Simulation summary

Task: estimate the r2SCAN+rVV10 result for Mg5SbI4 [I4/m].
Answer: unit cell volume 597.0 Å³, number of atoms in the cell 20 and volume per atom 29.85 Å³

Q: What does DFT-r2SCAN give for Zn5Pd6Hf [Cmmm]?
A: The unit cell volume (Z = 2) is 350.6 Å³.

Q: What does DFT-HSE06 give for Fe2GeO5 [P2/m]?
A: The unit cell volume (Z = 2) is 200.8 Å³.

Task: estimate the mBEEF result for Al3Nb3Si2C4 [P-3m1].
Answer: unit cell volume (12 atoms) 146.0 Å³